Calculations on YRh6Sb4 [P-6m2] with r²SCAN yield a volume of the conventional unit cell (11 atoms) of 198.7 Å³ and a volume per atom of 18.06 Å³.
Calculations on MoWNb [I4mm] with r2SCAN+SOC yield a unit cell volume of 98.53 Å³, a number of formula units Z of 2 and a volume per atom of 16.42 Å³.
With MACE-MPA-0 (machine-learned potential), we obtain for NiPtHf₂Si₂ [P2₁/m] a unit cell volume (Z = 2) of 186.7 Å³.
With PBEsol, we obtain for Rh₂IrYC [P4/mmm] a cell volume (Z = 1) of 70.83 Å³.
With PET-OMAD-S (machine-learned potential), we obtain for Ag2SiSeTe2 [Cmc21] a cell volume V of 659.8 Å³, a number of atoms in the cell of 24 and a volume per atom of 27.49 Å³.
With r²SCAN, we obtain for RuMo [R-3m] a volume of the conventional unit cell (hexagonal axes, Z = 3) of 87.87 Å³.
With BLYP, we obtain for Ta₂O₅ [Pbam] a unit cell volume of 252.0 Å³ and a number of atoms in the cell of 14.
Calculations on RbI₂Cl [P2₁3] with r2SCAN+rVV10 yield a unit cell volume of 629.0 Å³ and a number of atoms in the cell of 16.
With r2SCAN+U, we obtain for V₂NaCl₆ [R3] a unit-cell volume (hexagonal axes, Z = 3) of 607.5 Å³ and a volume per atom of 22.50 Å³.
Calculations on SnAuLa [P6₃/mmc] with WC yield a cell volume of 155.2 Å³ and a number of formula units Z of 2.
Calculations on MoGdSr₂O₆ [P2₁/c] with r2SCAN+U yield a unit cell volume (Z = 2) of 283.6 Å³.
With r2SCAN+rVV10, we obtain for TlAuI₄ [C2/m] a unit cell volume of 473.2 Å³ and a number of formula units Z of 2.
With r²SCAN, we obtain for Ir₇Sc₃B₂ [Cmmm] a volume of the conventional unit cell (24 atoms) of 345.6 Å³.
Calculations on VS₂IBr [P-1] with rVV10 yield a cell volume (10 atoms) of 252.8 Å³ and a volume per atom of 25.28 Å³.
Calculations on Tl₃SbO₇ [Cmcm] with r²SCAN yield a volume of the conventional unit cell (44 atoms) of 583.9 Å³.
With r²SCAN, we obtain for MoS₃ [Imma] a cell volume V (Z = 4) of 308.6 Å³.
Calculations on PtNi₂Ba₂ [P-3m1] with HISS yield a unit cell volume of 149.5 Å³ and a number of atoms in the cell of 5.
Calculations on ZrHfO₄ [R-3m] with PBE yield a unit cell volume (hexagonal axes) of 393.7 Å³ and a number of atoms in the cell of 36.
With PET-OMat-S (machine-learned potential), we obtain for CuFe₃N [Pm-3m] a cell volume V of 54.35 Å³ and a number of formula units Z of 1.
Calculations on La2Cu [C2/m] with r²SCAN yield a cell volume V of 349.2 Å³ and a number of formula units Z of 4.
With rev-vdW-DF2, we obtain for Sn₃Ti₂S₄Se₆ [P3m1] a cell volume V of 357.2 Å³, a number of formula units Z of 1 and a volume per atom of 23.81 Å³.
Calculations on BaSrMn4N4 [P4/mmm] with r²SCAN yield a unit-cell volume of 140.1 Å³ and a number of atoms in the cell of 10.
With PBEsol, we obtain for SnGe₅Si₂ [Pmm2] a volume of the conventional unit cell (8 atoms) of 187.7 Å³ and a volume per atom of 23.47 Å³.
Calculations on In₂TeS [R-3m] with PET-OMat-S (machine-learned potential) yield a unit cell volume (hexagonal axes) of 323.4 Å³, a number of formula units Z of 3 and a volume per atom of 26.95 Å³.
Calculations on Ga5AlP3As3 [P3m1] with r2SCAN+D3(BJ) yield a volume of the conventional unit cell of 254.7 Å³ and a number of atoms in the cell of 12.
Calculations on Pb₄Hg₂SeTe₅ [P3m1] with BEEF-vdW yield a volume of the conventional unit cell of 529.9 Å³ and a number of atoms in the cell of 12.
With r2SCAN+U, we obtain for Ni2GeF8 [C2/m] a volume of the unit cell of 244.9 Å³ and a number of atoms in the cell of 22.
Calculations on orthorhombic WP with PBEsol yield a cell volume of 114.4 Å³ and a number of formula units Z of 4.
With r²SCAN, we obtain for P2-CoNaO₂ [P6₃/mmc] a unit cell volume of 74.64 Å³, a number of atoms in the cell of 8 and a volume per atom of 9.330 Å³.
Calculations on BaIBr [Pnma] with r2SCAN+rVV10 yield a cell volume (12 atoms) of 442.7 Å³ and a volume per atom of 36.89 Å³.
Calculations on CN [R-3m] with r2SCAN+rVV10 yield a cell volume V (hexagonal axes, 36 atoms) of 391.0 Å³.
With r²SCAN, we obtain for Al₈N₂P₄SbAs [Amm2] a volume of the conventional unit cell (Z = 2) of 591.8 Å³.